| Crystal | Space group | Theory | Result |
|---|---|---|---|
| tetragonal Ag₂Ge₄TiZr | P4mm, no. 99 | r2SCAN | unit cell volume 138.5 Å³; number of formula units Z 1 |
| orthorhombic Cu₈Ni₃PdSi₄ | Immm, no. 71 | PET-OMat-S (machine-learned potential) | unit cell volume 379.3 Å³; number of formula units Z 2 |
| monoclinic LaO₄Sb | C2/c, no. 15 | MACE-MPA-0+D3(BJ) (machine-learned potential) | unit cell volume (Z = 4) 335.9 Å³ |
| orthorhombic AlAs₂In₄P₃ | Imm2, no. 44 | PET-OMAD-S (machine-learned potential) | unit cell volume (20 atoms) 506.5 Å³; volume per atom 25.32 Å³ |
| trigonal GePb₂Sn | P3m1, no. 156 | r2SCAN | unit cell volume 140.6 Å³; number of formula units Z 1; volume per atom 35.14 Å³ |
| TlCuThSe3 | Cmcm | HSE06 | unit cell volume 673.4 Å³; number of formula units Z 4 |
| hexagonal Rh₆TaW | P6̄m2, no. 187 | PBEsol | unit cell volume 112.2 Å³; number of formula units Z 1; volume per atom 14.03 Å³ |
| monoclinic Cl₆HoK₂Na | P2₁/c, no. 14 | r²SCAN+rVV10 | unit cell volume 544.4 Å³; number of formula units Z 2 |
| orthorhombic AgLa | Pnma, no. 62 | SevenNet-l3i5 (machine-learned potential) | unit cell volume (8 atoms) 234.7 Å³ |
| monoclinic GeMgN₅Sc₃ | Pm, no. 6 | r2SCAN | unit cell volume (80 atoms) 924.0 Å³ |
| tetragonal As₂GaNi₇ | I4/mmm, no. 139 | PBEsol | unit cell volume 244.4 Å³; number of formula units Z 2 |
| rhombohedral BaCl₂CuF₂ | R3̄m, no. 166 | PBEsol | unit cell volume (hexagonal axes) 408.5 Å³; number of atoms in the cell 18 |
| monoclinic O₄TiZr | Cm, no. 8 | rigid-ion Morse (force field) | unit cell volume (24 atoms) 328.1 Å³ |
| monoclinic Mn₂NbO₇V | Cm, no. 8 | MACE-MPA-0 (machine-learned potential) | unit cell volume 312.6 Å³; number of atoms in the cell 22 |
| tetragonal O₆Sr₂TiZr | P4/mmm, no. 123 | SevenNet-l3i5 (machine-learned potential) | unit cell volume 135.2 Å³; number of formula units Z 1 |
| monoclinic Ge₄STe₃ | Pm, no. 6 | r²SCAN+rVV10 | unit cell volume 208.3 Å³; number of formula units Z 1 |